DFT results

WS2(0001)/tetragonal ZrO2(101) interface by r2SCAN+rVV10 with HSE06 band edges -> valence offset (film less substrate) 2.87 eV, conduction offset (film less substrate) -1.31 eV
Cu2CdSnTe4(001)/As2Se3(010) interface by r2SCAN+rVV10 with HSE06 band edges -> valence offset (film less substrate) 1.09 eV, conduction offset (film less substrate) -0.37 eV
Fm-3m Xe(111) on P-3m1 Ge2Sb2Te5(0001) by r2SCAN+rVV10 with HSE06 band edges -> valence offset (film less substrate) -3.41 eV, conduction offset (film less substrate) 3.23 eV
hexagonal CdSe(0001)A/MnTiO3(0001) interface by r2SCAN+rVV10 with HSE06 band edges -> valence offset (film less substrate) 0.72 eV, conduction offset (film less substrate) -1.17 eV
MoSe2(0001)/BP(111)B interface by r2SCAN+rVV10 with HSE06 band edges -> valence offset (film less substrate) 0.62 eV, conduction offset (film less substrate) 0.07 eV
CaP(10-10)/BaSrTi2O6(100) [perovskite (110)] interface by r2SCAN+rVV10 with HSE06 band edges -> valence offset (film less substrate) 2.34 eV, conduction offset (film less substrate) 0.0644 eV
SiSe2(100)/BaGeO3(001) interface by r2SCAN+rVV10 with HSE06 band edges -> valence offset (film less substrate) 0.67 eV, conduction offset (film less substrate) -2.18 eV
GaS(0001)/KF(100) interface by r2SCAN+rVV10 with HSE06 band edges -> valence offset (film less substrate) 1.96 eV, conduction offset (film less substrate) -4.16 eV